Calculated properties

monoclinic CsSbSe$_2$ [P2$_1$/c] was studied in r²SCAN+rVV10, where its cell volume (Z = 4) equals 562.7 Å³ and its volume per atom equals 35.17 Å³. Within r²SCAN+U, ZnCo3O4 [Pm] is found to have a cell volume (Z = 1) of 95.36 Å³ and a volume per atom of 11.92 Å³. Li2PbTiO4 [I-4m2] was studied in MACE-MPA-0 (machine-learned potential), where its conventional cell volume equals 205.8 Å³ and its number of atoms in the cell equals 16. tetragonal TiTa$_3$Mo$_2$ [P4/mmm] was studied in r²SCAN, where its unit cell volume equals 101.8 Å³, its number of formula units Z equals 1 and its volume per atom equals 16.96 Å³.